{"formula": "MgHgO₂", "sg": "R3̄m", "case": "point defect Al_Mg, in equilibrium with the phases into which the crystal would decompose", "xc": "r2SCAN with HSE06 band edges", "remark": "further charges may be stable", "energy of formation for net charge +1 with the electron chemical potential at the VBM [eV]": -1.45}
{"formula": "CuBSeS", "sg": "Cc", "case": "point defect S_Se, in the growth that favours it most", "xc": "r2SCAN with HSE06 band edges", "energy of formation for net charge 0 with the electron chemical potential at the VBM [eV]": -0.04, "energy of formation for net charge -1 with the electron chemical potential at the VBM [eV]": 2.85, "energy of formation for net charge -2 with the electron chemical potential at the VBM [eV]": 5.08}
{"formula": "barium zinc fluoride (BaZnF₄)", "sg": "Cmc2₁", "case": "point defect Y_Ba, in the growth that favours it most", "xc": "r2SCAN with HSE06 band edges", "energy of formation for net charge +1 with the electron chemical potential at the VBM [eV]": -3.52, "energy of formation for net charge -1 with the electron chemical potential at the VBM [eV]": 7.65}
{"formula": "stannite-type CZSiS", "case": "point defect Al_Zn, in the growth that favours it most", "xc": "r2SCAN with HSE06 band edges", "energy of formation for net charge +1 with the electron chemical potential at the VBM [eV]": -0.33, "energy of formation for net charge 0 with the electron chemical potential at the VBM [eV]": 1.96, "energy of formation for net charge -1 with the electron chemical potential at the VBM [eV]": 4.38}
{"formula": "paralaurionite (lead hydroxide chloride)", "case": "point defect N_O, in the growth that favours it most", "xc": "r2SCAN+rVV10 with HSE06 band edges", "energy of formation for net charge +3 with the electron chemical potential at the VBM [eV]": 1.53, "energy of formation for net charge +2 with the electron chemical potential at the VBM [eV]": 1.45, "energy of formation for net charge +1 with the electron chemical potential at the VBM [eV]": 2.38, "energy of formation for net charge 0 with the electron chemical potential at the VBM [eV]": 3.49, "energy of formation for net charge -1 with the electron chemical potential at the VBM [eV]": 4.62}
{"formula": "Y₂MoO₃(SeO₃)₃", "sg": "P1̄", "case": "point defect Hᵢ, in the growth that favours it most", "xc": "r2SCAN with HSE06 band edges", "energy of formation for net charge +1 with the electron chemical potential at the VBM [eV]": -1.40, "energy of formation for net charge 0 with the electron chemical potential at the VBM [eV]": 1.42, "energy of formation for net charge -1 with the electron chemical potential at the VBM [eV]": 4.84, "energy of formation for net charge -2 with the electron chemical potential at the VBM [eV]": 9.24}
{"formula": "tellurium(IV) oxide (TeO₂)", "sg": "Fdd2", "case": "point defect Oᵢ, in the growth that favours it most", "xc": "r2SCAN with HSE06 band edges", "remark": "further charges may be stable", "energy of formation for net charge 0 with the electron chemical potential at the VBM [eV]": 1.99, "energy of formation for net charge -2 with the electron chemical potential at the VBM [eV]": 6.45}
{"formula": "cubic cadmium(II) selenide", "sg": "F4̄3m", "case": "point defect Vac_Se, in the growth that favours it most", "xc": "r2SCAN+rVV10 with HSE06 band edges", "energy of formation for net charge +2 with the electron chemical potential at the VBM [eV]": -0.34, "energy of formation for net charge +1 with the electron chemical potential at the VBM [eV]": 1.10, "energy of formation for net charge 0 with the electron chemical potential at the VBM [eV]": 1.72, "energy of formation for net charge -1 with the electron chemical potential at the VBM [eV]": 3.58, "energy of formation for net charge -2 with the electron chemical potential at the VBM [eV]": 5.65}
{"formula": "AlSiP₃", "sg": "Pnma", "case": "point defect S_P, site 4c at 0.11 0.25 0.09, in the growth that favours it most", "xc": "r2SCAN with HSE06 band edges", "energy of formation for net charge +1 with the electron chemical potential at the VBM [eV]": 0.23, "energy of formation for net charge 0 with the electron chemical potential at the VBM [eV]": 1.08, "energy of formation for net charge -1 with the electron chemical potential at the VBM [eV]": 2.33}
{"formula": "2H-tungsten(IV) selenide", "sg": "P6₃/mmc", "case": "point defect As_Se, in the growth that favours it most", "xc": "r2SCAN+rVV10 with HSE06 band edges", "energy of formation for net charge 0 with the electron chemical potential at the VBM [eV]": 0.91, "energy of formation for net charge -1 with the electron chemical potential at the VBM [eV]": 1.00}
{"formula": "La₄Bi₂O₉", "sg": "P1", "case": "point defect F_O, site 1a at 0.17 0.6 0.58, in the growth that favours it most", "xc": "r2SCAN with HSE06 band edges", "energy of formation for net charge +1 with the electron chemical potential at the VBM [eV]": -1.86, "energy of formation for net charge -1 with the electron chemical potential at the VBM [eV]": 3.00}
{"formula": "GaAl₂N₃", "sg": "Cm", "case": "point defect Hᵢ, in the growth that favours it most", "xc": "r2SCAN with HSE06 band edges", "energy of formation for net charge +1 with the electron chemical potential at the VBM [eV]": -0.07, "energy of formation for net charge 0 with the electron chemical potential at the VBM [eV]": 3.57, "energy of formation for net charge -1 with the electron chemical potential at the VBM [eV]": 5.75}
{"formula": "karrooite (MgTi2O5)", "sg": "Cmcm", "case": "Al on Ti's site, in the growth that favours it most", "xc": "r2SCAN with HSE06 band edges", "energy of formation for net charge +2 with the electron chemical potential at the VBM [eV]": -0.02, "energy of formation for net charge +1 with the electron chemical potential at the VBM [eV]": 0.73, "energy of formation for net charge 0 with the electron chemical potential at the VBM [eV]": 2.12, "energy of formation for net charge -1 with the electron chemical potential at the VBM [eV]": 3.10}
{"formula": "AgHg₂AlTe₄", "sg": "I4̄2m", "case": "point defect Vac_Hg, in the growth that favours it most", "xc": "r2SCAN+rVV10 with HSE06 band edges", "energy of formation for net charge +4 with the electron chemical potential at the VBM [eV]": 2.33, "energy of formation for net charge +3 with the electron chemical potential at the VBM [eV]": 2.03, "energy of formation for net charge +2 with the electron chemical potential at the VBM [eV]": 1.94, "energy of formation for net charge +1 with the electron chemical potential at the VBM [eV]": 1.55, "energy of formation for net charge 0 with the electron chemical potential at the VBM [eV]": 1.37, "energy of formation for net charge -2 with the electron chemical potential at the VBM [eV]": 1.75}
{"formula": "Mg2HgCdS4", "sg": "I-42m", "case": "Hg vacancy, in the growth that favours it most", "xc": "r2SCAN with HSE06 band edges", "remark": "further charges may be stable", "energy of formation for net charge -2 with the electron chemical potential at the VBM [eV]": 5.08}
{"formula": "CuHg₂BS₄", "sg": "I4̄", "case": "point defect Vac_S, in the growth that favours it most", "xc": "r2SCAN with HSE06 band edges", "remark": "further charges may be stable", "energy of formation for net charge +2 with the electron chemical potential at the VBM [eV]": -0.11, "energy of formation for net charge 0 with the electron chemical potential at the VBM [eV]": 0.49}
{"formula": "AlN", "sg": "F-43m", "case": "V on Al's site, in the growth that favours it most", "xc": "r2SCAN with HSE06 band edges", "energy of formation for net charge +2 with the electron chemical potential at the VBM [eV]": -3.01, "energy of formation for net charge 0 with the electron chemical potential at the VBM [eV]": 1.79, "energy of formation for net charge -1 with the electron chemical potential at the VBM [eV]": 6.57}
{"formula": "tetraindium triselenide (In₄Se₃)", "sg": "Pnnm", "case": "point defect F_Se, site 4g at 0.34 0.42 0, in the growth that favours it most", "xc": "r2SCAN+rVV10 with HSE06 band edges", "energy of formation for net charge +1 with the electron chemical potential at the VBM [eV]": 0.22, "energy of formation for net charge 0 with the electron chemical potential at the VBM [eV]": 0.81, "energy of formation for net charge -1 with the electron chemical potential at the VBM [eV]": 1.67}
{"formula": "monoclinic hafnium dioxide", "case": "point defect Siᵢ, in the growth that favours it most", "xc": "r2SCAN with HSE06 band edges", "remark": "further charges may be stable", "energy of formation for net charge +4 with the electron chemical potential at the VBM [eV]": -9.70, "energy of formation for net charge +3 with the electron chemical potential at the VBM [eV]": -5.84, "energy of formation for net charge +2 with the electron chemical potential at the VBM [eV]": -3.33, "energy of formation for net charge 0 with the electron chemical potential at the VBM [eV]": 5.77}
{"formula": "Ag₂HgGeTe₃Se", "sg": "Cm", "case": "point defect Vac_Te, site 2a at 0.67 0 0.21, in the growth that favours it most", "xc": "r2SCAN+rVV10 with HSE06 band edges", "remark": "further charges may be stable", "energy of formation for net charge 0 with the electron chemical potential at the VBM [eV]": 1.28}
{"formula": "low clinoenstatite magnesium metasilicate", "case": "point defect Vac_Mg, site 4e at 0.24 0.01 0.46, in the growth that favours it most", "xc": "r2SCAN with HSE06 band edges", "energy of formation for net charge +3 with the electron chemical potential at the VBM [eV]": 4.01, "energy of formation for net charge -1 with the electron chemical potential at the VBM [eV]": 5.17, "energy of formation for net charge -2 with the electron chemical potential at the VBM [eV]": 8.04}
{"formula": "CsTmZnTe₃", "sg": "Cmcm", "case": "point defect Ba_Cs, in the growth that favours it most", "xc": "r2SCAN+rVV10 with HSE06 band edges", "energy of formation for net charge +1 with the electron chemical potential at the VBM [eV]": -0.39, "energy of formation for net charge -1 with the electron chemical potential at the VBM [eV]": 3.38}
{"formula": "LaSeF", "sg": "P63/mmc", "case": "Br on Se's site, in the growth that favours it most", "xc": "r2SCAN with HSE06 band edges", "remark": "further charges may be stable", "energy of formation for net charge +1 with the electron chemical potential at the VBM [eV]": -2.33, "energy of formation for net charge 0 with the electron chemical potential at the VBM [eV]": 0.28}
{"formula": "In3GaO6", "sg": "Ia-3", "case": "Cl on O's site, in the growth that favours it most", "xc": "r2SCAN with HSE06 band edges", "remark": "further charges may be stable", "energy of formation for net charge 0 with the electron chemical potential at the VBM [eV]": 2.01}